DFT results

compound & symmetry & method & calculated E$_g$ [eV] \\
\hline
Ba$_4$AgSbI$_2$ & P2/m, #10 & hybrid DFT (HSE06) & 0.00 \\
BaCu2O2 & I41/amd & hybrid DFT (HSE06) & 2.61 \\